| Compound | Symmetry | Case | Theory | Change in distance of the outermost N atoms from the slab midplane on relaxation [Å] |
|---|---|---|---|---|
| Sr4GaCN5 | P21/c, monoclinic | (100) surface plane, terminated by N over C | r2SCAN | -0.71 |